Computed values

compound  space group  measured  theory  result
Al2SiO4F2  Pnma  formation enthalpy = -3084.5 kJ/mol (topaz, 298.15 K)  DFT (r2SCAN)  ΔEf -3.43 eV/atom
CuAl3  I4/mmm  -  DFT (PBEsol)  a 3.894 Å; c 7.788 Å; crystal density 4.063 g/cc; mean nearest-neighbour distance 2.754 Å